- orthorhombic ThIr₂B₂ (Fddd, no. 70): PBE density 13.92 g/cm³, cohesive energy 7.42 eV/atom, states at Fermi level 0.53 per eV per atom
- tetragonal ScZnSi (I4̄m2, no. 119), spin-unpolarized: r2SCAN density 4.38 g/cm³, cohesive energy 3.89 eV/atom, states at Fermi level 0.472 per eV per atom